First-principles data

Cr$_{4}$Pt$_{3}$Ge (I4/mmm, No. 139) / GGA-PBE / net moment: 0.00 μB/formula unit
V$_{3}$InO$_{7}$ (P2$_{1}$/m, No. 11) / PBE+U (remark: another spin order may be lower) / magnetic moment: 4.00 μB/formula unit
Cs2NiO2 (I4/mmm) / r2SCAN meta-GGA (remark: other calculations of this phase find no net moment) / total magnetization: 2.0 μB per formula unit
Ta$_{3}$Fe$_{3}$C (Fd$\bar{3}$m, No. 227) / GGA-PBE / total magnetization: 4.26 μB per formula unit
Mn$_{5}$O$_{8}$ (C2/m, No. 12) / HSE06 hybrid DFT / magnetic moment per formula unit: 0.00 μB
GaSe (P-3m1) / r²SCAN+rVV10 / total magnetic moment: 0.00 μB per formula unit
BaIrAsO$_{6}$ (P312, No. 149) / GGA-PBEsol (remark: another spin order may be lower) / total spin moment per formula unit: 2.00 μB
KNaAl2O(BO3)2 (C2) / r2SCAN meta-GGA / magnetic moment: 0.00 μB per formula unit
calcite-type FeBO3 (R-3c) / HSE06 hybrid DFT / total spin moment: 0.00 μB per formula unit
Zn$_{7}$CuO$_{8}$ (P4/mmm, No. 123) / r²SCAN+rVV10 (remark: another spin order may be lower) / magnetic moment: 1.00 μB/formula unit
Nb2CS MAX phase (P63/mmc) / r²SCAN+rVV10 / magnetic moment: 0.00 μB per formula unit
K3Re2OBr10 (I4/mmm) / DFT-LDA (remark: another spin order may be lower) / magnetic moment: 2.39 μB/formula unit
Rb$_{3}$Mn$_{2}$F$_{7}$ (I4/mmm, No. 139) / r²SCAN+U / total magnetic moment per formula unit: 0.00 μB
CuAl$_{2}$Se$_{4}$ (I$\bar{4}$2m, No. 121) / r2SCAN meta-GGA / magnetic moment: 0.00 μB/formula unit
MnF$_{3}$ (C2/c, No. 15) / r²SCAN+rVV10 / total magnetic moment: 4.0 μB/formula unit
L21 Pd$_{2}$MnSn / r2SCAN meta-GGA / total magnetic moment: 4.38 μB per formula unit